First-principles data

formula & symmetry & theory & spin polarization at the Fermi level [%] \\
\hline
Cs$_{2}$Cu$_{2}$PuO$_{6}$ & R-3m & r2SCAN & 100 \\
Ba3Mg2Zn3 & Cmcm & r2SCAN & 2 \\